DFT results

Within r2SCAN+U shifted to the HSE06 gap, La₂NiRhO₆ (#14) is found to have a nb(589 nm) of 1.49, an index of refraction at 589 nm for light polarized 59° from the c-axis of 1.85 and a refractive index at 589 nm for light polarized at 24° to a of 2.20.

Within r2SCAN+U, the (11-20) surface of NiInGaF6 (P312) (ending in F over F and F) is found to have a surface energy σ of 0.48 J m⁻².

Al₂O₃ (#60) was studied in r2SCAN with HSE06 band edges, where its p-type doping limit above the VBM equals 1.22 eV.

Within r²SCAN, SrRuOsO₆ (#149) (at 600 K) is found to have a median vg of heat-carrying phonons along the direction of lowest κ of 1.5 km s⁻¹ and a median τ of heat-carrying phonons along the direction of lowest κ of 5.6 ps.

Within r²SCAN, TiNbAl₆ (#123) is found to have a room-temperature resistivity of 18.0 uOhm cm.

Mg₃Fe₂O₇ (#36) (at 600 K) was studied in r2SCAN+U, where its phonon thermal conductivity along the a axis equals 2.4 W m-1 K-1, its lattice contribution to the b-axis thermal conductivity equals 2.5 W m-1 K-1 and its phonon thermal conductivity parallel to c equals 2.3 W m-1 K-1.

Within r²SCAN, Nb2RhIr9 (P4/mmm) is found to have an EFG Vzz (Nb) of -1.31 ×10²¹ V/m², an EFG asymmetry parameter η at the Nb site of 0.00, an absolute value of the nuclear quadrupole coupling constant of niobium of 10.1 MHz and a highest Nb NQR frequency of 1.69 MHz.

Within r2SCAN with HSE06 band edges, a substitutional zirconium impurity at the samarium site in ν-SmBO₃ (site 2i at 0.44 0.22 0.81) is found to have a photoluminescence linewidth at 300 K for recombination of a valence-band hole with the defect in charge state 0 of 0.74 eV.

Ni₂ZnGe (#225) (spin-orbit: if heavy) was studied in r2SCAN with the coupling to phonons, where its Sommerfeld constant from r2SCAN with any spin-orbit coupling correction included equals 6.66 mJ/(mol K²).

Within PBEsol, KBrF₂ (#166) is found to have a formation energy per atom of -1.84 eV per atom.

NiC2O4 (P21/c) was studied in r2SCAN+rVV10, where its largest atomic magnetic moment equals 1.65 Bohr magnetons, its spontaneous magnetization equals 0.00 T and its ferromagnetic stabilization energy relative to the lowest competing magnetic order equals -30 meV per magnetic atom.

Within SevenNet-0 (machine-learned potential), PdNi3GeSi3 (R3) (+2% uniaxial strain along [11-20]) is found to have a ΔE vs. the undeformed cell of 0.864 meV/atom and a uniaxial tensile stress (negative in compression) of 1.046 GPa.

Mg₂GeSe₄ (#121) was studied in PBEsol, where its electron effective mass m* equals 0.72 m₀.

Within r²SCAN, FeCo₂Ni (#67) is found to have a L* (CIELAB colour) of 83, an a* value of 0.00, a b* (CIELAB color) of 4 and a CIELAB chroma of 4.

SnP₄O₁₁ (010) (#64) (terminated by Sn over 2 O, from the bulk band edges) was studied in HSE06, where its VBM depth below vacuum equals 7.56 eV.

Within r2SCAN+U, CsU(PO₄)₂ (#12) is found to have a magnetic moment per atom of 0.08 μB/atom.

Within r2SCAN+rVV10, KPdNpSe₃ (#63) is found to have an average volume per atom of 25.8 Å3/atom.

Within r2SCAN shifted to the HSE06 gap, Ag₃SbS₄ (#31) is found to have a refractive index extrapolated to infinite wavelength of 2.69, an electronic contribution to the dielectric constant of 7.23, an index of refraction at 589 nm of 2.88, a double refraction at long wavelengths of 0.049, a birefringence Δn at 589 nm of 0.128 and a direct-transition absorption onset at α = 1 × 10⁴ cm⁻¹ of 1.26 eV.

Within HSE06, CaNbWO₆ (#7) is found to have a max. abs. magnetic moment per W atom (within atomic spheres) of 0.36 Bohr magnetons.

Cs₃PbCd₂Br₉ (#164) was studied in r2SCAN+rVV10 shifted to the HSE06 gap, where its theoretical absorption edge offset above Eg equals 1.15 eV, its direct-transition absorption onset at α = 10 × 10⁴ cm⁻¹ equals 3.60 eV, its direct optical absorption coefficient α at λ = 589 nm equals 0.00 per μm and its ideal solar cell efficiency for a 0.5 μm thick absorber with direct absorption only equals 1.2 %.

amorphous La₀.₅₅Hf₀.₄₅O₀.₇₉N₀.₆₂ was studied in r2SCAN+rVV10 (remark: a learned potential made the glass), where its density ρ equals 7.487 g/cc, its Young modulus equals 93.9 GPa, its mean cationic coordination number ⟨CN⟩ equals 5.72, its average bond distance equals 2.335 angstrom and its ΔEf equals -2.76 eV per atom.

Within r2SCAN+U shifted to the HSE06 gap, Ba₂CrO₄ (#14) is found to have an index of refraction at 589 nm for light polarized 8° from the c-axis of 1.94, a principal refractive index at 589 nm (axis close to the bc-plane normal) of 1.98 and a nb(589 nm) of 2.02.

Within r²SCAN, Ti₆MoFe₅ (#65) is found to have a local magnetic moment on Mo of 0.39 Bohr magnetons.

Within HSE06, a defect pair of substitutional arsenic and substitutional phosphorus in Ge is found to have a (2+/+) double donor level above the valence band of 0.24 eV, a (2+/+) double donor level below the conduction band of 0.50 eV, a (+/0) donor level above the valence band of 0.35 eV and a (+/0) donor level below the conduction band of 0.40 eV.